Q: What does r2SCAN give for Pd5AgGa3 [P63/mcm]?
A: The palladium 4d occupation number per atom is 9.3, the barycentre of the filled part of the Pd 4d band referenced to the Fermi energy is -3.25 eV, the silver 4d occupation number per atom is 9.8, the barycentre of the filled part of the Ag 4d band referenced to the Fermi energy is -5.13 eV, the gallium 4s occupation number per atom is 1.2 and the barycentre of the filled part of the Ga 4s band referenced to the Fermi energy is -7.08 eV.

Task: estimate the r²SCAN+rVV10 result for ZnS₂O₆·6H₂O [P1̄].
Answer: zinc 3d occupation number per atom 10, occupied Zn 3d band center relative to the valence band maximum -2.87 eV, hydrogen 1s occupation number per atom 0.3, occupied H 1s band center relative to the valence band maximum -6.70 eV, sulfur 3p occupation number per atom 1.8 and occupied S 3p band center relative to the valence band maximum -6.45 eV

Task: estimate the PBEsol result for Cd-site Sb in BaCd₂K₂Te₄ [P1̄] (1 in 6).
Answer: substitution energy E_sub 1.76 eV

Task: estimate the MACE-MPA-0+D3(BJ) (machine-learned potential) result for rhombohedral antimony(III) telluride [R3̄m] (-1.6% uniaxial strain along [1-100]).
Answer: lowest optical phonon frequency at Γ (imaginary shown as negative) 55.25 cm^-1